Calculated properties

Q: What does r2SCAN+D4 give for Br1 Cl1 Te2 Th1 (P1̄)?
A: The volume per atom is 35 Å^3/atom.